We ran r2SCAN meta-GGA on lead sesquioxide (P21/c, No. 14) and found that its bulk modulus B is 78 GPa.
When Mg2Pd2Si (C2/c, No. 15) is calculated with r2SCAN meta-GGA, the bulk modulus B is 89 GPa.
When Ca4IrRhAg2N2 (I4/mmm, No. 139) is calculated with HSE06 hybrid DFT, the bulk modulus B is 79 GPa.
When La2MnFeO6 (P-1, No. 2) is calculated with r2SCAN+U, the bulk modulus B is 169 GPa.
When Sr3Ta2O7 (I4/mmm, No. 139) is calculated with r2SCAN meta-GGA, the bulk modulus B is 164 GPa.
When Ba2Sr2La2Cu6O13 (Fmm2, No. 42) is calculated with r2SCAN meta-GGA, the bulk modulus B is 111 GPa.
When V2Ni9Sn (P4/mmm, No. 123) is calculated with r2SCAN meta-GGA, the bulk modulus B is 213 GPa.
We ran r2SCAN+rVV10 on CuCdAlS3 (Cm) and found that its bulk modulus B is 79 GPa.
We ran r2SCAN meta-GGA on HgCd3Se2Te2 (P3m1) and found that its bulk modulus B is 45 GPa.
We ran r2SCAN+rVV10 on Cs2PdSe2 (Immm, No. 71) and found that its bulk modulus B is 31 GPa.
When ScBi3S6 (R-3, No. 148) is calculated with r2SCAN meta-GGA, the bulk modulus B is 49 GPa.
When BaScAuTe3 (P21/m, No. 11) is calculated with PET-OMAD-S (machine-learned potential), the bulk modulus B is 40 GPa.